Formula & Space group & Method & B$_{0}$ [GPa] \\
\hline
orthorhombic gadolinium molybdate & - & r²SCAN & 43 \\
Sm2Ru3Sn5 & I-43m & r²SCAN & 117 \\